DFT results

r²SCAN with HSE06 band edges run on Y2Mo3O12 (yttrium molybdate) [P-42_1m], point defect Zr_Y (remark: further charges may be stable) finished: ε(+/0) − Ev = 3.78 eV, donor ionization energy (+/0) = 1.24 eV
SevenNet-0 (machine-learned potential) run on Pb2CdSTe2 [I4/mmm] finished: incompressibility = 26 GPa
PET-OMat-S (machine-learned potential) run on Co3Ir4V [I4/mmm] finished: lowest q = 0 optical phonon frequency ν_opt (minus sign if imaginary) = 94.53 cm⁻¹
r²SCAN+rVV10 with HSE06 band edges run on TaN(10-11) (P-6m2)/LaN(100) (Fm-3m) interface (remark: this method failed a lab check: a barrier's change between two metals on one substrate) finished: φBn = -0.660 eV, φBp = 1.30 eV
r²SCAN+rVV10 run on C9H6N2O5 [P-1] finished: me* = 6.00 m0
r²SCAN shifted to the HSE06 gap run on Ba2Cu2PtO6 [R-3m] finished: calculated energy difference ΔE (absorption onset minus band gap) = 0.11 eV, direct absorption onset at α = 10 μm⁻¹ = 2.32 eV, direct optical absorption coefficient α at λ = 589 nm = 0.00 per μm, maximum theoretical PV efficiency for a 0.5-micrometer-thick absorber (direct absorption only) = 17.2 %
DFT (PBEsol) run on CuCsF5 [Immm] finished: Debye characteristic temperature from elastic data = 223.0 K
r2SCAN meta-GGA run on FeCeGe3 [I4mm], at 7.5 GPa finished: lowest q = 0 optical phonon frequency ν_opt (minus sign if imaginary) = 114.3 cm⁻¹
r2SCAN meta-GGA run on Pd5MgP [P4/mmm] finished: mean Bader charge on magnesium atoms = 1.62 e, mean Bader charge on palladium atoms = -0.34 e, mean Bader charge on phosphorus atoms = 0.08 e
HSEsol run on GaCu2AuLu4 [R-3m], on the lattice of Sc4AuCu2Ga finished: density of electronic states g(E) within roughly 0.2 eV on either side of the Fermi level = 0.499 states/eV per atom
r²SCAN+rVV10 run on K5IBr4 [I4/mmm] finished: main component Vzz of the EFG tensor at I = 2.24 ×10²¹ V/m², EFG asymmetry parameter η at the I site = 0.00, absolute value of eQV_zz/h at the iodine nucleus = 37.2 MHz, frequency of the uppermost I NQR line = 11.2 MHz
r²SCAN+rVV10 run on BiSr2BaNa3Sb2 [Amm2] finished: energy offset between the first and second valence bands = 0.07 eV
r²SCAN+rVV10 run on Sc3InN(110) (Pm-3m)/La2Hf2O7(110) (Fd-3m) junction finished: shortest nearest-neighbour distance across the interface = 1.93 angstrom, interfacial dipole = 0.99 eV
PBEsol+D3(BJ)-ATM run on AlGaBSb3 [Imm2] (remark: without LO-TO splitting) finished: ω_max(Γ) = 502 cm⁻¹
r2SCAN meta-GGA run on Ba2Cu(AsO4)2 [C2/m], at 300 K finished: median heat-carrier MFP = 15 nm, median group velocity of heat-carrying phonons = 2.2 km s⁻¹, median phonon lifetime (heat-carrying modes) = 6.1 ps
HSE06 hybrid DFT run on K2CoSe2O6 [C2/m] finished: calculated energy gap = 4.86 eV
HSE06 hybrid DFT run on Ti2Se3 [C2/m] finished: calculated energy gap = 0.59 eV
r2SCAN meta-GGA run on C54-TiSi2(010) contact on Si(001) with S_Si at the interface, 1.35×10¹⁴ per cm² (remark: the contact is strongly strained; an idealized interface; this method failed its lab check) finished: energy on the substitutional site in the interior of Si relative to the main interface site = 2.59 eV, energy of an interstitial in bulk Si relative to the main interface site = 2.71 eV, energy change on moving the dopant from the main interface site to the Si lattice site in the seventh atomic layer on the Si side = 2.54 eV, relative energy (Si site in the 3rd Si atomic layer vs. main interface site) = 0.53 eV, substitutional impurity energy in the first atomic plane of silicon, referenced to the principal interfacial site = 0.00 eV, substitutional impurity energy on the Si site in the second atomic layer of C54-TiSi2, relative to the main interface site = 0.05 eV
r2SCAN meta-GGA run on Pd7ScTe2 [I4/mmm] finished: 3d-projected electron count per Sc site in the occupied bands = 1.6, centroid of the occupied Sc 3d PDOS (EF = 0) = -2.92 eV, 4d-projected electron count per Pd site in the occupied bands = 9.3, centroid of the occupied Pd 4d PDOS (EF = 0) = -3.11 eV, 5s-projected electron count per Te site in the occupied bands = 1.7, centroid of the occupied Te 5s PDOS (EF = 0) = -12.76 eV
r2SCAN meta-GGA run on Sc4Pd2Zn5 [P2/m] finished: Sc 3d projected DOS at the Fermi level (states/eV per Sc atom) = 0.94, Pd 4d projected DOS at the Fermi level (states/eV per Pd atom) = 0.10, Zn 3d projected DOS at the Fermi level (states/eV per Zn atom) = 0.009
r2SCAN meta-GGA run on Ba7AgB6O18 [P-1] finished: elastic stiffness C45 = -1.2 GPa, elastic stiffness C46 = 2.1 GPa, elastic stiffness C56 = 0.1 GPa
r2SCAN meta-GGA run on ScMgPdIn [F-43m] finished: volume-normalized absorption cross section of a small nanosphere in water (400–700 nm) = 23 μm²/μm³, volume-normalized absorption cross section of a small nanosphere in water (700–1350 nm) = 6.3 μm²/μm³
r²SCAN+rVV10 run on RuCl2F5 [P-1] finished: volume = 17.2 A^3/atom
r²SCAN+rVV10 run on Ca2BaCs3Cl9 [P-3m1] finished: energy offset between the first and second valence bands = 0.00 eV
r2SCAN meta-GGA run on Al2HgGeSb4 [I-4] finished: D_calc = 5.55 g/cm3, energy relative to the most stable decomposition products = 64 meV per atom, cohesive energy = 2.78 eV/atom
r²SCAN + spin-orbit coupling run on HgCd4O5 [C2/m] (remark: The undoped crystal's own electrons and holes change the coefficient by 10 μV/K or more up to 10²¹ per cm³ at 300 K, up to 10²¹ at 600 K and up to 10²¹ at 900 K, and the second set's often at heavier doping and lower temperature too. Those values hang on the overlap, and on giving electrons and holes the same relaxation time. r2SCAN can close a real gap) finished: Seebeck coefficient S of the undoped material at 300 K = 37 μV K⁻¹, Seebeck coefficient S of the undoped material at 600 K = 30 μV K⁻¹, Seebeck coefficient S of the undoped material at 900 K = 18 μV K⁻¹
r²SCAN+U run on Pb2CuP2O8 [C2/m] finished: main component Vzz of the EFG tensor at P = -1.35 ×10²¹ V/m², EFG asymmetry parameter η at the P site = 0.97
HSE06 hybrid DFT run on CuCs2SbCl6 [Fm-3m] finished: volume = 28.7 A^3/atom
r²SCAN+SOC run on Ga4Zn2YCa [Amm2] finished: density of electronic states g(E) within roughly 0.2 eV on either side of the Fermi level = 0.338 states/eV per atom
r²SCAN+SOC run on Ga4AgIr3La2 [P-4m2], neutral point defect Ir_i, 30-atom cell, from the pure elements (remark: doubtful: it includes the strain energy of another functional's geometry) finished: formation enthalpy = 0.79 eV
r2SCAN meta-GGA run on Ga2CoFe [I4/mmm] finished: reflectance at 450 nm = 47 %, reflectance at 550 nm = 48 %, reflectance at 633 nm = 54 %, reflectance at 650 nm = 54 %
r²SCAN+U+rVV10 shifted to the HSE06 gap run on Ni(H3PO4)2(H2PO4)2 [P-1] finished: 589 nm refractive index for polarization 34° off the c-axis = 1.55, index of refraction at 589 nm along a principal axis tilted 23° from b = 1.59, refractive index at 589 nm in a direction 31° from the a axis = 1.61